DFT results

Calculations on sodium trifluoromanganate (NaMnF3) (Fddd, orthorhombic) with r2SCAN+U yield a total spin moment per formula unit of 5.0 μB.

With r²SCAN, we obtain for NaTlCl4 (P2_1/c, monoclinic) a magnetic moment of 0.00 μB per formula unit.

With GAM, we obtain for RuPt2AgRh4 (R-3m, rhombohedral) (remark: another spin order may be lower) a magnetic moment of 5.43 μB per formula unit.

With HSE, we obtain for BeCdGe2As4 (I-42m, tetragonal) a magnetic moment per formula unit of 0.00 μB.

With HSE, we obtain for MnWB4 (Immm, orthorhombic) (remark: another spin order may be lower) a net moment of 4.58 μB/formula unit.

Calculations on Mn2GeTaSe6 (R-3) with r2SCAN+rVV10 yield a total magnetic moment per formula unit of 0.00 μB.

With PBE+U, we obtain for Ag2CoVF7 (Imma) (remark: another spin order may be lower) a net magnetic moment of 1.00 μB per formula unit.

Calculations on TiBiSc2O6 (R3, rhombohedral) with WC (remark: another spin order may be lower) yield a net moment per formula unit of 0.89 μB.

With GGA-PBE, we obtain for B2 GdZn a magnetic moment per formula unit of 7.54 μB.

Calculations on Mn6AgZnC2 (P4/mmm, tetragonal) with HSE03 (remark: another spin order may be lower) yield a net moment of 20.84 μB/formula unit.

Calculations on SmPtGe (I4_1md, tetragonal) with GGA-PBEsol (remark: 4f moments left out) yield a magnetic moment of 0.00 μB/formula unit.

Calculations on CrTiTaO6 (P4_2nm, tetragonal) with r2SCAN+U yield a magnetic moment per formula unit of 0.00 μB.

With GGA-PBEsol, we obtain for L12 Ni3Fe a total spin moment of 4.72 μB/formula unit.

With HSE, we obtain for PbReF6 (R-3m, rhombohedral) (remark: another spin order may be lower) a net moment of 3.00 μB/formula unit.

With GGA-PBE, we obtain for Co2Cu3 (Immm) (remark: another spin order may be lower) a net moment per formula unit of 3.38 μB.

With r2SCAN+rVV10, we obtain for Be2Si2As3P (C2, monoclinic) a total spin moment of 0.00 μB/formula unit.

Calculations on Ca2CoNi3Si4 (P-4m2, tetragonal) with r²SCAN (remark: the magnetic order is undecided) yield a net magnetic moment of 0.95 μB per formula unit.

Calculations on MnCoZn2 (I4/mmm, tetragonal) with GGA-PBEsol (remark: other calculations of this phase find no net moment) yield a net moment per formula unit of 4.38 μB.

Calculations on Y2Fe9Al8 (R-3m, rhombohedral) with r²SCAN yield a total spin moment of 17.98 μB per formula unit.

With r2SCAN+rVV10, we obtain for Al2GeTe2 (P-3m1, trigonal) a magnetic moment of 0.00 μB/formula unit.

Calculations on Ca2Ni3N2 (Cmce, orthorhombic) with r²SCAN yield a total magnetization of 0.00 μB per formula unit.

Calculations on manganous chloride (MnCl2) (C2/m, monoclinic) with optB88-vdW yield a total magnetization of 0.00 μB per formula unit.

Calculations on LiSr24Ca7O32 (R3m, rhombohedral) with r²SCAN yield a total magnetic moment per formula unit of 0.00 μB.

With r²SCAN, we obtain for PdSnF6 (R-3, rhombohedral) a net moment of 0.00 μB/formula unit.

Calculations on ReGaGe (P4/nmm, tetragonal) with r²SCAN yield a total spin moment of 0.00 μB per formula unit.

With r2SCAN+rVV10, we obtain for Na2MgSe2 (P2_1/c, monoclinic) a total spin moment per formula unit of 0.00 μB.

With r²SCAN, we obtain for 10H-SiC (P3m1) a total magnetic moment of 0.00 μB per formula unit.

Calculations on Ca2In13Sb (P4/mmm, tetragonal) with r2SCAN+rVV10 yield a net moment of 0.00 μB/formula unit.

Calculations on NiCo2Pd (P3m1, trigonal) with r²SCAN (remark: another spin order may be lower) yield a net magnetic moment per f.u. of 4.68 μB.

Calculations on ScTaN (P4/nmm) with r²SCAN yield a magnetic moment of 0.00 μB per formula unit.

Calculations on Rb2CrTlF6 (Fm-3m) with GGA-PBEsol (remark: other calculations of this phase find no net moment) yield a total magnetic moment of 3.0 μB/formula unit.

Calculations on Sc2RhAl3 (R-3m, rhombohedral) with r²SCAN yield a net magnetic moment per f.u. of 0.00 μB.